## cubic perovskite CsTlCl3 (Fm-3m)
SevenNet-0 (machine-learned potential) results
unit cell volume: 1448 Å³
number of atoms in the cell: 40
volume per atom: 36.20 Å³

## AlB3Sb4 (R3m)
PET-MAD-S 1.6 (machine-learned potential) results
conventional cell volume (hexagonal axes, 24 atoms): 492.7 Å³

## MnSO4 (Cmcm)
B3LYP results
unit cell volume: 303.4 Å³
number of atoms in the cell: 24
volume per atom: 12.64 Å³

## NiCuAl2 (P4/mmm)
PBE results
unit cell volume: 50.81 Å³
number of formula units Z: 1

## Sc4BiTe2S (Pmmm)
PBEsol results
volume of the unit cell: 184.4 Å³
number of formula units Z: 1

## VAu5 (Cmmm)
r2SCAN results
conventional cell volume (Z = 2): 206.6 Å³

## Ga2CO (R-3m)
r2SCAN+rVV10 results
cell volume (hexagonal axes, Z = 6): 261.8 Å³

## KIrTe2 (P-3m1)
r2SCAN results
cell volume: 112.9 Å³
number of atoms in the cell: 4
volume per atom: 28.23 Å³

## Nb (Im-3m)
PET-OMAD-S (machine-learned potential) results
conventional cell volume: 35.08 Å³
number of atoms in the cell: 2

## Y2Te3 (P42/mmc)
optB86b-vdW results
conventional cell volume: 307.0 Å³
number of atoms in the cell: 10

## half-Heusler HfPdSn
PBEsol results
volume of the unit cell (Z = 4): 249.0 Å³

## Y5Ru2O12 (C2/m)
SevenNet-l3i5 (machine-learned potential) results
unit cell volume (38 atoms): 508.0 Å³
volume per atom: 13.37 Å³